r2SCAN+rVV10 predicts that Al1 Cs1 Pb1 Se3 (Cmcm) has a field gradient Vzz (Al) of -3.09 ×10²¹ V/m², a field gradient's asymmetry (Al) of 0.27, a quadrupole coupling size (Al) of 10.9 MHz and a highest NQR line (Al) of 3.24 MHz. r²SCAN gives Pd1 Zn11 Zr1 (C2/m) a states at the Fermi level of 0.26 per eV per atom. r2SCAN+SOC gives Sr2Ca2Bi2S (I4/mmm) (remark: The undoped crystal's own electrons and holes change the coefficient by 10 μV/K or more up to 10¹⁸ per cm³ at 900 K, and the second set's often at heavier doping and lower temperature too. Those values hang on the gap, and on giving electrons and holes the same relaxation time. r2SCAN usually makes a gap too narrow) a undoped conductivity over relaxation time (300 K) of 2.7e-06 ×10¹⁸ per Ω m s, a undoped conductivity over relaxation time (600 K) of 0.0045 ×10¹⁸ per Ω m s and a undoped conductivity over relaxation time (900 K) of 0.072 ×10¹⁸ per Ω m s. PET-OMat-S (machine-learned potential) predicts that ordered Mg0.2Cd0.4Zn0.4S (Imm2) has a bulk modulus of 59 GPa. MACE-MPA-0 (machine-learned potential) predicts that Ru3 Si2 V1 (P4/mmm) has a bulk modulus of 279 GPa. BEEF-vdW predicts that the neutral Nb vacancy (VNb) in Nb1 S8 Ta2 W1 (P3m1) (48-atom simulation cell) has a density of states within about 0.4 eV of the Fermi level of 0.468 states/eV per atom. MACE-MPA-0 (machine-learned potential) gives a (010)-oriented surface of La2 O6 Sc1 Ti1 (P2_1/c) (thickness t = 5.7 Å) a surface energy of 0.77 J/m². r²SCAN gives Bi2 Ir1 O8 Y1 (Cmmm) a resistivity times mean free path along worst axis of 82.6 ×10⁻¹⁶ Ω m².